{"formula": "SrAl2H2", "sg": "P-3m1", "xc": "DFT-r2SCAN", "cell volume V (5 atoms) [Å³]": 84.40}
{"formula": "BaAl2AuZn", "sg": "I4mm", "xc": "PET-MAD-S 1.6 (machine-learned potential)", "volume of the unit cell (10 atoms) [Å³]": 225.5}
{"formula": "TiTaSiGe", "sg": "Pmn21", "xc": "PET-OMat-S (machine-learned potential)", "conventional cell volume (8 atoms) [Å³]": 130.0}
{"formula": "SrO2", "sg": "Pnma", "xc": "r2SCAN+rVV10", "volume of the conventional unit cell (Z = 4) [Å³]": 178.2}
{"formula": "HfTi3O8", "sg": "R-3m", "xc": "MACE-MPA-0 (machine-learned potential)", "unit-cell volume (hexagonal axes) [Å³]": 351.9, "number of formula units Z": 3}
{"formula": "In2Fe2CSe", "sg": "P4mm", "xc": "PET-OMat-S (machine-learned potential)", "cell volume V (Z = 1) [Å³]": 110.7}
{"formula": "La2Ir2Ni", "sg": "Immm", "xc": "DFT-r2SCAN", "unit-cell volume (Z = 2) [Å³]": 210.0}
{"formula": "VPd2Zn", "sg": "P4/mmm", "xc": "DFT-HSE06", "volume of the conventional unit cell [Å³]": 55.70, "number of atoms in the cell": 4}
{"formula": "Sb2H8IBr", "sg": "P4mm", "xc": "rev-vdW-DF2", "unit cell volume (12 atoms) [Å³]": 194.1}
{"formula": "rutile MoO2", "sg": "P42/mnm", "xc": "DFT-PBE", "unit cell volume (6 atoms) [Å³]": 66.50, "volume per atom [Å³]": 11.08}
{"formula": "ZrIr4Be", "sg": "P4/nmm", "xc": "DFT-r2SCAN", "unit cell volume [Å³]": 167.6, "number of atoms in the cell": 12, "volume per atom [Å³]": 13.97}
{"formula": "CsLa2Th2Ni4", "sg": "Immm", "xc": "r2SCAN+rVV10", "conventional cell volume [Å³]": 493.4, "number of atoms in the cell": 18}
{"formula": "NaAuS", "sg": "Cmcm", "xc": "DFT-PBEsol", "cell volume V (Z = 4) [Å³]": 273.0}
{"formula": "HgAl2SnO6", "sg": "R-3", "xc": "DFT-r2SCAN", "unit cell volume (hexagonal axes) [Å³]": 378.8, "number of formula units Z": 3}
{"formula": "In6P3BiSb2", "sg": "P3m1", "xc": "PET-OMat-S (machine-learned potential)", "unit cell volume [Å³]": 382.6, "number of atoms in the cell": 12}
{"formula": "Ac2MgHfS6", "sg": "P21/c", "xc": "r2SCAN+rVV10", "unit cell volume (Z = 2) [Å³]": 469.4, "volume per atom [Å³]": 23.47}
{"formula": "K2Li2TiTe4", "sg": "C222", "xc": "rev-vdW-DF2", "cell volume V [Å³]": 587.6, "number of atoms in the cell": 18, "volume per atom [Å³]": 32.64}
{"formula": "Fe5CoGa2", "sg": "Pbam", "xc": "DFT-PBEsol", "unit-cell volume (16 atoms) [Å³]": 185.4, "volume per atom [Å³]": 11.59}
{"formula": "Zr3GeO8", "sg": "I-42m", "xc": "DFT-r2SCAN", "cell volume V [Å³]": 264.0, "number of formula units Z": 2}
{"formula": "GeN", "sg": "R-3", "xc": "DFT-r2SCAN", "unit-cell volume (hexagonal axes) [Å³]": 533.5, "number of atoms in the cell": 36}
{"formula": "NaFeF3", "sg": "Cmcm", "xc": "DFT-r2SCAN", "cell volume (20 atoms) [Å³]": 232.2}
{"formula": "Sr3BaS4", "sg": "P4/mmm", "xc": "DFT-r2SCAN", "conventional cell volume [Å³]": 233.1, "number of formula units Z": 1}
{"formula": "In2O3", "sg": "C2/m", "xc": "DFT-r2SCAN", "volume of the conventional unit cell [Å³]": 367.3, "number of formula units Z": 6, "volume per atom [Å³]": 12.24}
{"formula": "Mg2CoIrSn2", "sg": "P-4m2", "xc": "MACE-MPA-0 (machine-learned potential)", "unit-cell volume [Å³]": 114.7, "number of formula units Z": 1, "volume per atom [Å³]": 19.11}
{"formula": "RbSc3F10", "sg": "Pmma", "xc": "DFT-r2SCAN", "unit cell volume [Å³]": 397.0, "number of atoms in the cell": 28}
{"formula": "SnSiC2", "sg": "I-42d", "xc": "DFT-PBE", "unit cell volume [Å³]": 209.6, "number of formula units Z": 4}
{"formula": "CsNaMg2As2", "sg": "P4mm", "xc": "DFT-PBEsol", "conventional cell volume [Å³]": 169.6, "number of formula units Z": 1}
{"formula": "Li4IrAuIn2", "sg": "P-6m2", "xc": "PET-MAD-S 1.6 (machine-learned potential)", "volume of the conventional unit cell [Å³]": 143.7, "number of formula units Z": 1}
{"formula": "YAgOTe", "sg": "R3m", "xc": "SevenNet-0 (machine-learned potential)", "unit cell volume (hexagonal axes, 12 atoms) [Å³]": 249.4}
{"formula": "AgHgPSe4", "sg": "Pc", "xc": "DFT (LDA)", "unit cell volume [Å³]": 328.2, "number of formula units Z": 2}
{"formula": "Ti4NbVSi4", "sg": "P4/m", "xc": "SCAN", "volume of the conventional unit cell [Å³]": 148.9, "number of atoms in the cell": 10, "volume per atom [Å³]": 14.89}
{"formula": "Au5GaP", "sg": "P4/mmm", "xc": "DFT-PBEsol", "conventional cell volume [Å³]": 121.3, "number of formula units Z": 1}